Calculations on NaRh2Si2 in I4/mmm with r²SCAN yield a magnetization M of 0.00 Bohr magnetons per atom. With r2SCAN+U, we obtain for FeNiF6 in C2/c a magnetization M of 0.00 Bohr magnetons per atom. With r²SCAN, we obtain for Sr3Sn5 in Cmcm a magnetization M of 0.00 Bohr magnetons per atom. Calculations on TaPtSn in F-43m with GGA-PBE yield a magnetization M of 0.18 Bohr magnetons per atom. Calculations on Au2Yb in I4/mmm with r2SCAN+rVV10 yield a magnetization M of 0.00 Bohr magnetons per atom. Calculations on CrAlK2F6 in Fm-3m with r2SCAN+U yield a magnetization M of 0.50 Bohr magnetons per atom. Calculations on ThLa2O5 in R-3m with r²SCAN yield a magnetization M of 0.00 Bohr magnetons per atom. With r²SCAN, we obtain for Na5As2H in Amm2 a magnetization M of 0.00 Bohr magnetons per atom. Calculations on SbF3 in P21/m with r2SCAN+D3 yield a magnetization M of 0.00 Bohr magnetons per atom. With r²SCAN, we obtain for RbK2SeO3F in Cm a magnetization M of 0.00 Bohr magnetons per atom. Calculations on InLiGeS4 in Imma with r2SCAN+rVV10 yield a magnetization M of 0.00 Bohr magnetons per atom. With r²SCAN, we obtain for GaMgSc in Cmcm a magnetization M of 0.08 Bohr magnetons per atom.